Computed values

Compound & Space group & Case & Functional & Remark & Result \\
\hline
AgIn3As2Te2 & P-4m2 & (114) surface & HSE06, as a correction to r2SCAN+rVV10 & - & surface HSE06 ionization potential 5.12 eV; E_vac − EC (HSE06) 4.56 eV \\
GaPHCl & P-3m1 & (0001) surface & HSE06, as a correction to r2SCAN+rVV10 & - & surface HSE06 ionization potential 8.24 eV; electron affinity χ of the lowest-energy surface calculated with HSE06 5.40 eV \\
Hg3BeS4 & I-42m & (001) surface & HSE06, as a correction to r2SCAN+rVV10 & about 0.3 eV more on a face of like energy & surface HSE06 ionization potential 5.92 eV; electron affinity χ of the lowest-energy surface calculated with HSE06 4.43 eV \\
(11-20)-oriented β-tellurium(VI) oxide surface & - & - & HSE06, as a correction to r2SCAN+rVV10 & - & surface HSE06 ionization potential 11.32 eV; E_vac − EC (HSE06) 8.24 eV \\